Calculated properties

At the HSE06 with spin-orbit coupling where it matters, averaged at 300 K, over all directions level, Cd4Te3Se [Pmm2, No. 25] shows an average hole effective mass (HSE06) of 0.48 m0.